Simulation summary

When C9H12BNO4 [P2_1] is calculated with r2SCAN+rVV10, the formation energy is -0.51 eV per atom.

When C6H14F2N2O10Sn2 [P-1] (at 2 GPa) is calculated with HSE, the computed smallest direct gap is 3.764 eV and the hole mass (harmonic mean over directions) is 2.075 m_e.

When BaPt5Si12 [C2/m] is calculated with r²SCAN, the states at the Fermi level is 0.17 per eV per atom.

When NbHf5C6 [P-3m1] is calculated with GGA-PBEsol, the formation energy is -0.95 eV per atom.

We ran r²SCAN on SrRh2B2 [Fddd] and found that its rms displacement at 298 K (Sr, a) is 0.082 Å, its rms displacement at 298 K (Sr, b) is 0.077 Å, its rms displacement at 298 K (Sr, c) is 0.093 Å, its rms displacement at 298 K (Rh, a) is 0.066 Å, its rms displacement at 298 K (Rh, b) is 0.061 Å and its rms displacement at 298 K (Rh, c) is 0.063 Å.

We ran r²SCAN on a La2Ni2In(110) slab [P4/mbm] (Ni termination above La2Ni2) and found that its work function is 3.62 eV.

When C6H20BGaO [P-1] is calculated with r2SCAN+rVV10, the electrons per atom (filled shells, B 2p) is 2.7, the band centre from the valence band top (filled shells, B 2p) is -1.45 eV, the electrons per atom (filled shells, C 2p) is 3.3, the band centre from the valence band top (filled shells, C 2p) is -3.39 eV, the electrons per atom (filled shells, O 2p) is 4.4 and the band centre from the valence band top (filled shells, O 2p) is -3.75 eV.

When CaAl2S4 [I422] is calculated with MS2, the formation energy is -1.54 eV per atom.